First-principles data

crystal	symmetry	functional	result
Ca2LaAgF8	I4/mmm, no. 139	r2SCAN+rVV10	min ω_opt(Γ) 96 1/cm; ω_max(Γ) with LO–TO splitting 449 1/cm
LiNbO3-type FeScO3	R3c	r2SCAN+U	min ω_opt(Γ) 187 1/cm